Computed values

[PET-OMat-S (machine-learned potential)] Ti in P6/mmm, at 4 GPa: lowest Γ-point phonon frequency excluding acoustic modes (imaginary reported as negative) = 104.7 cm^-1
[PET-OMat-S (machine-learned potential)] silver selenide (Ag₂Se) in I4/mmm, ε_biax = +1% in the (001) plane: lowest Γ-point phonon frequency excluding acoustic modes (imaginary reported as negative) = 28.92 cm^-1
[MEAM (force field)] cubic niobium monocarbide, -1.2% uniaxial strain parallel to [110]: lowest Γ-point phonon frequency excluding acoustic modes (imaginary reported as negative) = 520.8 cm^-1
[SevenNet-l3i5 (machine-learned potential)] WC-type niobium nitride: lowest Γ-point phonon frequency excluding acoustic modes (imaginary reported as negative) = 434.0 cm^-1
[GGA-PBEsol] D022 niobium trialuminide in I4/mmm, -2% uniaxial strain parallel to [110]: lowest Γ-point phonon frequency excluding acoustic modes (imaginary reported as negative) = 175.0 cm^-1
[GGA-PBEsol] rutile-type zinc fluoride, ε_biax = +1% in the (001) plane: lowest Γ-point phonon frequency excluding acoustic modes (imaginary reported as negative) = 64.95 cm^-1, mean phonon thermal conductivity κph at a temperature of 300 K = 7.329 W m⁻¹ K⁻¹, κL (⊥ c, 300 K) = 6.347 W m⁻¹ K⁻¹, lattice contribution to the c-axis thermal conductivity at 300 K = 9.293 W m⁻¹ K⁻¹, mean κ_lat of the monoisotopic crystal at T = 300 K = 7.402 W m⁻¹ K⁻¹
[GFN1-xTB (tight binding)] hexagonal-diamond Ge in P63/mmc, -0.8% biaxial strain in the (10-10) plane: lowest Γ-point phonon frequency excluding acoustic modes (imaginary reported as negative) = 47.61 cm^-1
[GGA-PBEsol] TiZn₃ in Fm-3m: lowest Γ-point phonon frequency excluding acoustic modes (imaginary reported as negative) = 160.1 cm^-1, electron-phonon mass enhancement parameter λ = 0.268, mean free path le of conduction electrons at 300 K = 7.991 nm
[SevenNet-0 (machine-learned potential)] ZrAgCuAl in P4mm: lowest Γ-point phonon frequency excluding acoustic modes (imaginary reported as negative) = 104.0 cm^-1
[GFN1-xTB (tight binding)] wurtzite boron phosphide, ε_biax = +1% in the (0001) plane: lowest Γ-point phonon frequency excluding acoustic modes (imaginary reported as negative) = 191.4 cm^-1
[SevenNet-0 (machine-learned potential)] W₂TaC₃ in P-6m2: lowest Γ-point phonon frequency excluding acoustic modes (imaginary reported as negative) = 73.13 cm^-1
[GGA-PBEsol] SrMg₂Bi₂ in P-3m1: lowest Γ-point phonon frequency excluding acoustic modes (imaginary reported as negative) = 55.12 cm^-1, mean phonon thermal conductivity κph at a temperature of 300 K = 4.218 W m⁻¹ K⁻¹, κL (⊥ c, 300 K) = 4.198 W m⁻¹ K⁻¹, lattice contribution to the c-axis thermal conductivity at 300 K = 4.258 W m⁻¹ K⁻¹, mean κ_lat of the monoisotopic crystal at T = 300 K = 4.245 W m⁻¹ K⁻¹
[r²SCAN] PdCuSn2 in P-3m1: lowest Γ-point phonon frequency excluding acoustic modes (imaginary reported as negative) = 116.4 cm^-1
[GGA-PBEsol] AgAl in P-3m1: lowest Γ-point phonon frequency excluding acoustic modes (imaginary reported as negative) = 57.40 cm^-1
[PET-OMAD-S (machine-learned potential)] calcium cyanamide (CaCN₂) in R-3m, in the unit cell of CdCN₂: lowest Γ-point phonon frequency excluding acoustic modes (imaginary reported as negative) = 281.2 cm^-1
[GGA-PBEsol] InAl₂As₃ in I-4m2: lowest Γ-point phonon frequency excluding acoustic modes (imaginary reported as negative) = 61.32 cm^-1, mean phonon thermal conductivity κph at a temperature of 300 K = 18.41 W m⁻¹ K⁻¹, κL (⊥ c, 300 K) = 21.47 W m⁻¹ K⁻¹, mean κ_lat of the monoisotopic crystal at T = 300 K = 18.43 W m⁻¹ K⁻¹
[GGA-PBEsol] NbTaRuC in P-6m2: lowest Γ-point phonon frequency excluding acoustic modes (imaginary reported as negative) = 44.96 cm^-1
[GGA-PBEsol] Hg₂SSe in P3m1: lowest Γ-point phonon frequency excluding acoustic modes (imaginary reported as negative) = 21.03 cm^-1
[LDA] RhAl3 in Pm-3m: lowest Γ-point phonon frequency excluding acoustic modes (imaginary reported as negative) = 137.7 cm^-1
[r²SCAN] NaIn in Fd-3m: lowest Γ-point phonon frequency excluding acoustic modes (imaginary reported as negative) = 105.1 cm^-1, electron-phonon mass enhancement parameter λ = 0.230, mean free path le of conduction electrons at 300 K = 18.22 nm
[PET-MAD-S 1.6 (machine-learned potential)] AlB2-type yttrium diboride, ε_biax = +1.5% in the (10-10) plane: lowest Γ-point phonon frequency excluding acoustic modes (imaginary reported as negative) = 309.4 cm^-1
[GGA-PBEsol] hexagonal molybdenum phosphide, -0.5% uniaxial strain parallel to [11-20]: lowest Γ-point phonon frequency excluding acoustic modes (imaginary reported as negative) = 412.1 cm^-1, electron-phonon mass enhancement parameter λ = 0.266, mean free path le of conduction electrons at 300 K = 11.30 nm
[PET-MAD-S 1.6 (machine-learned potential)] Ge₅C₇ in Cm: lowest Γ-point phonon frequency excluding acoustic modes (imaginary reported as negative) = 54.18 cm^-1
[r²SCAN] RbO₃F in R3m: lowest Γ-point phonon frequency excluding acoustic modes (imaginary reported as negative) = -154.9 cm^-1